DFT results

crystal, space group, method, result
Fr2Ga2Sb2O, C2/m, GGA-PBEsol, unit cell volume 428.9 Å³; number of atoms in the cell 14; volume per atom 30.64 Å³
Sb2FeAlO6, C2/m, GGA-PBEsol, unit cell volume 220.1 Å³; number of atoms in the cell 20
Ti3Ru3C2N4, "P3m1, no. 156", MACE-MPA-0 (machine-learned potential), unit cell volume 122.8 Å³; number of atoms in the cell 12
bismuth dioxide, "C2/c, no. 15", GGA-PBEsol, unit cell volume (24 atoms) 338.9 Å³